Simulation summary

Formula  Symmetry  System  Method  Result  lab value
Zn₃S₂Te  P3m1  -  GGA-PBEsol  lowest zone-center optical phonon frequency (negative if imaginary) 44.19 cm-1; lattice thermal conductivity (κ_xx + κ_yy + κ_zz)/3 at 300 K 10.09 W/mK; κ_L perpendicular to c at 300 K 10.79 W/mK; c-axis κ_lat at 300 K 8.676 W/mK; isotopically pure lattice thermal conductivity κ_pure at 300 K, averaged over x, y and z 10.52 W/mK  -
TaSi2C3  P3m1  +1% uniaxial strain along [0001]  GGA-PBEsol  lowest zone-center optical phonon frequency (negative if imaginary) 83.48 cm-1  -
high-pressure δ-V₂O₅  -  +4.5% [001]/[010] shear strain  GGA-PBEsol  lowest zone-center optical phonon frequency (negative if imaginary) 117.7 cm-1; one-third of the trace of the high-frequency dielectric tensor 9.055; zero-frequency electronic refractive index (directional average) 3.009  unstrained V2O5 (Pmmn): electronic permittivity 4, refractive index 2.42
CuCdBa₂  R3m  lattice fixed to that of Ba₂AgCu  HSE  lowest zone-center optical phonon frequency (negative if imaginary) 43.72 cm-1  -
BaCsCO₃F  P6̄m2  -  GGA-PBEsol  lowest zone-center optical phonon frequency (negative if imaginary) 65.61 cm-1; one-third of the trace of the high-frequency dielectric tensor 2.596; zero-frequency electronic refractive index (directional average) 1.611; birefringence (n_e − n_o) -0.110  -
CsCl-type KH  Pm-3m  +2.4% biaxial strain in the (001) plane  r²SCAN  lowest zone-center optical phonon frequency (negative if imaginary) 377.6 cm-1; one-third of the trace of the high-frequency dielectric tensor 2.859; zero-frequency electronic refractive index (directional average) 1.691; birefringence (n_e − n_o) -0.007  unstrained KH (Fm-3m): refractive index 1.453 (at 589 nm, 298 K)
Ga₃GdO₆  R3  +1.2% strain applied along the [0001] axis  HSE  lowest zone-center optical phonon frequency (negative if imaginary) 128.0 cm-1  -
TiBaP₂  R3̄m  -  GGA-PBEsol  lowest zone-center optical phonon frequency (negative if imaginary) 113.6 cm-1  -
NbTl₂RbSe₄  I4̄2m  pressure: 3 GPa  r²SCAN  lowest zone-center optical phonon frequency (negative if imaginary) 24.35 cm-1  -
CaKI₂Br  P1  +3% isotropic strain within the (001) plane  r²SCAN  lowest zone-center optical phonon frequency (negative if imaginary) 33.48 cm-1; one-third of the trace of the high-frequency dielectric tensor 2.856; zero-frequency electronic refractive index (directional average) 1.690  -
Al₄NP₂As  Pmm2  -0.5% strain applied along the [001] axis  GGA-PBEsol  lowest zone-center optical phonon frequency (negative if imaginary) 87.56 cm-1  -
Hg3SeTe2  I-4m2  -0.75% uniaxial strain along [100]  PET-OMAD-S (machine-learned potential)  lowest zone-center optical phonon frequency (negative if imaginary) 13.13 cm-1  -